DFT results

formula; space group; functional; K0 [GPa]
rhombohedral AgCuAl4; R-3m; PET-MAD-S 1.6 (machine-learned potential); 98